{"compound": "cerium nickel nitride Ce2NiN3", "space_group": "Immm", "method": "r²SCAN", "cell volume V (12 atoms) [Å³]": 158.3, "volume per atom [Å³]": 13.19}
{"compound": "Nb4W2Mo3", "space_group": "P-3m1", "method": "r²SCAN", "cell volume V (9 atoms) [Å³]": 149.6, "volume per atom [Å³]": 16.62}
{"compound": "cesium technetium oxide Cs3TcO4", "space_group": "I-42m", "method": "HSE", "cell volume V (16 atoms) [Å³]": 396.5, "volume per atom [Å³]": 24.78}
{"compound": "In2Ni3As", "space_group": "R-3m", "method": "PET-OMat-S (machine-learned potential)", "cell volume V (hexagonal axes) [Å³]": 272.6, "number of atoms in the cell": 18}
{"compound": "Fe2BP3O12", "space_group": "P63/m", "method": "r²SCAN", "cell volume V (36 atoms) [Å³]": 416.5}
{"compound": "mercury zinc sulfide HgZnS2", "space_group": "R3m", "method": "GGA-PBEsol", "cell volume V (hexagonal axes) [Å³]": 266.5, "number of formula units Z": 3, "volume per atom [Å³]": 22.21}
{"compound": "Al3P2Bi", "space_group": "P-4m2", "method": "PET-MAD-S 1.6 (machine-learned potential)", "cell volume V (Z = 2) [Å³]": 287.3, "volume per atom [Å³]": 23.94}
{"compound": "CaB2I8", "space_group": "P-3m1", "method": "PBE+D3(BJ)", "cell volume V [Å³]": 457.0, "number of atoms in the cell": 11}
{"compound": "Y2CuAl intermetallic", "space_group": "Fm-3m", "method": "r²SCAN", "cell volume V [Å³]": 362.7, "number of atoms in the cell": 16}
{"compound": "Sc4CdPb", "space_group": "P-6m2", "method": "PET-MAD-S 1.6 (machine-learned potential)", "cell volume V [Å³]": 138.6, "number of atoms in the cell": 6, "volume per atom [Å³]": 23.10}
{"compound": "indium telluride In2Te5", "space_group": "I4/m", "method": "GGA-PBEsol", "cell volume V [Å³]": 464.9, "number of formula units Z": 2, "volume per atom [Å³]": 33.20}
{"compound": "barium silver oxide Ba2AgO4", "space_group": "I4/mmm", "method": "r²SCAN", "cell volume V [Å³]": 225.9, "number of formula units Z": 2}
{"compound": "In2SeS", "space_group": "P-3m1", "method": "revPBE+D3(BJ)", "cell volume V (8 atoms) [Å³]": 221.3}
{"compound": "ruthenium niobium nitride RuNbN2", "space_group": "P3m1", "method": "PET-OMAD-S (machine-learned potential)", "cell volume V [Å³]": 49.14, "number of formula units Z": 1}
{"compound": "Y4V3SiO16", "space_group": "C222", "method": "r²SCAN+U", "cell volume V (Z = 2) [Å³]": 630.7, "volume per atom [Å³]": 13.14}
{"compound": "lithium palladium antimonide LiPd2Sb", "space_group": "Fm-3m", "method": "GGA-PBEsol", "cell volume V [Å³]": 248.0, "number of formula units Z": 4}